Computed values

Compound; Space group; Case; Theory; Remark; Result
Co0.79P0.21 glass; -; -; DFT (r2SCAN); a learned potential made the glass; "density 8.099 g/cm³; mean coordination 11.935; mean bond length 2.474 Å; formation energy -0.112 eV/atom"
gallium aluminum antimonide Ga7AlSb8; F-43m; at 300 K; r2SCAN+rVV10; -; "median free path (heat carriers) 660 nm; median speed (heat carriers) 2.3 km/s; median lifetime (heat carriers) 390 ps"
rubidium rhenium fluoride RbReF6; R-3m; -; DFT (r2SCAN); -; "energy above hull 0.0 meV/atom; cohesive energy 4.34 eV/atom; density 4.84 g/cm³; formation energy with spin-orbit coupling -2.639 eV/atom"
La4PtTe2Se; P2/m; -; hybrid DFT (HSE06); -; calculated band gap 0.00 eV